Calculated properties

ScNiPtGa4 in P4/mmm / r2SCAN / unit cell volume (7 atoms): 108.4 Å³
TiTaGe in I4/mmm / PET-OMat-S (machine-learned potential) / unit cell volume (Z = 4): 207.2 Å³ / volume per atom: 17.27 Å³
SnTa3S6 in P63/mcm / r²SCAN+rVV10 / unit cell volume: 416.8 Å³ / number of atoms in the cell: 20
V5Se8 in C2/m / r2SCAN / unit cell volume: 526.8 Å³ / number of formula units Z: 2
WTiCo8Al2 in P3m1 / PET-OMat-S (machine-learned potential) / unit cell volume (12 atoms): 144.3 Å³ / volume per atom: 12.02 Å³
C14H24AuKN2O6S2 in P-1 / r²SCAN+rVV10 / unit cell volume (50 atoms): 509.0 Å³
CuReF6 in Cc / r2SCAN / unit cell volume (32 atoms): 401.3 Å³
Cu2TeSe in P-6m2 / PBEsol / unit cell volume: 262.9 Å³ / number of formula units Z: 3 / volume per atom: 21.91 Å³
Sc3Ti3W2Zn4 in I4/mmm / PET-OMat-S (machine-learned potential) / unit cell volume: 417.2 Å³ / number of atoms in the cell: 24
MgAs4O8 in P-1 / rev-vdW-DF2 / unit cell volume: 177.8 Å³ / number of atoms in the cell: 13
Ac2MgHfTe6 in P21/c / r²SCAN+rVV10 / unit cell volume (20 atoms): 658.4 Å³
HfGeSe3 in Pnma / r²SCAN+rVV10 / unit cell volume (20 atoms): 519.6 Å³
yttrium diselenide (YSe2) in Immm / PBEsol / unit cell volume: 294.1 Å³ / number of formula units Z: 4
V8W in I4/mmm / r2SCAN / unit cell volume: 243.8 Å³ / number of formula units Z: 2
CrMoO6 in P4/mmm / PBEsol / unit cell volume: 101.1 Å³ / number of atoms in the cell: 8
La2IrPd in Amm2 / PET-MAD-S 1.6 (machine-learned potential) / unit cell volume: 192.9 Å³ / number of atoms in the cell: 8
AgPd(IO3)3 in P-1 / optB86b-vdW / unit cell volume: 427.6 Å³ / number of formula units Z: 2 / volume per atom: 15.27 Å³
FeInF6 in R-3 / r2SCAN / unit cell volume (hexagonal axes, 24 atoms): 325.7 Å³
BaSeO4 in I41/amd / r2SCAN / unit cell volume (Z = 4): 425.7 Å³
LiCuCr2S4 in Imma / r2SCAN / unit cell volume (Z = 4): 505.9 Å³
Sc4As3Se in Cmmm / PBEsol / unit cell volume: 316.1 Å³ / number of formula units Z: 2
Ca3VO4 in P2/c / HISS / unit cell volume (Z = 2): 202.2 Å³ / volume per atom: 12.63 Å³
CaCoSn in P4/nmm / r²SCAN+rVV10 / unit cell volume (6 atoms): 136.4 Å³
FrLaS2 in P63/mmc / PET-MAD-S 1.6+D3(BJ) (machine-learned potential) / unit cell volume: 263.2 Å³ / number of atoms in the cell: 8
hexagonal close-packed lutetium / PBE / unit cell volume (2 atoms): 58.24 Å³ / volume per atom: 29.12 Å³
InScSe3 in R-3c / SevenNet-l3i5 (machine-learned potential) / unit cell volume (hexagonal axes, Z = 6): 798.1 Å³ / volume per atom: 26.60 Å³
MnPdF4 in P2/c / r²SCAN+U / unit cell volume: 160.1 Å³ / number of formula units Z: 2 / volume per atom: 13.34 Å³
lead tetrafluoride (PbF4) in I4/mmm / PBE+D3(BJ) / unit cell volume: 156.0 Å³ / number of atoms in the cell: 10
CaBe11Se12 in P-31m / HSE06 / unit cell volume (24 atoms): 382.6 Å³
hexagonal cadmium telluride / Stillinger-Weber (force field) / unit cell volume: 137.7 Å³ / number of formula units Z: 2 / volume per atom: 34.43 Å³
α-indium(I) chloride in P213 / HSE06+D3 / unit cell volume: 1784 Å³ / number of atoms in the cell: 64 / volume per atom: 27.87 Å³
Ca2CoNiN2 in Pmmm / HSE06 / unit cell volume: 87.29 Å³ / number of atoms in the cell: 6 / volume per atom: 14.55 Å³